Calculated properties

compound; symmetry; case; method; result
intermetallic Sr3Ag2Al7; R-3m; (01-12) surface plane, top layer AgAl2, then Sr; r2SCAN; "outward displacement of the outermost Ag atoms relative to the slab centre -0.17 Å; outward displacement of the outermost Al atoms relative to the slab centre -0.20 Å"
intermetallic YCu4In; F-43m; (110) surface plane, top layer half a layer of Cu, then YCu2In; r2SCAN; outward displacement of the outermost Cu atoms relative to the slab centre -0.30 Å
Ga2GeO4; Ama2; (010) surface plane, top layer half a layer of O, then Ge; r2SCAN; outward displacement of the outermost O atoms relative to the slab centre -0.12 Å
BLa6N3O6; Cmcm; (011) surface plane, top layer ON (out of LaO2N), then LaO (out of LaO2N) and La; r2SCAN; "outward displacement of the outermost N atoms relative to the slab centre -0.03 Å; outward displacement of the outermost O atoms relative to the slab centre -0.17 Å"